DFT results

Within DFT-r2SCAN, Ca2BiVO6 [Cmc21] is found to have a vibrational frequency with the highest IR intensity of 794 cm^-1, an intensity of the strongest IR band of 1276 km/mol, an IR intensity summed over all modes of 7276 km/mol and a highest polar longitudinal optical phonon frequency of 876 cm^-1.

Within DFT-r2SCAN, orthorhombic Al2BaO4 [Ama2] is found to have a vibrational frequency with the highest IR intensity of 824 cm^-1, an intensity of the strongest IR band of 653 km/mol, an IR intensity summed over all modes of 4257 km/mol and a highest polar longitudinal optical phonon frequency of 958 cm^-1.

Within r2SCAN+rVV10 and r2SCAN, tetragonal Hf4Ba5S13 [I4/mmm] is found to have a vibrational frequency with the highest IR intensity of 83 cm^-1, an intensity of the strongest IR band of 5977 km/mol, an IR intensity summed over all modes of 20129 km/mol and a highest polar longitudinal optical phonon frequency of 423 cm^-1.

Within r2SCAN+U and HSE06, Ba2Mg2MnF10 [C2/m] is found to have a vibrational frequency with the highest IR intensity of 502 cm^-1, an intensity of the strongest IR band of 300 km/mol, an IR intensity summed over all modes of 3675 km/mol and a highest polar longitudinal optical phonon frequency of 570 cm^-1.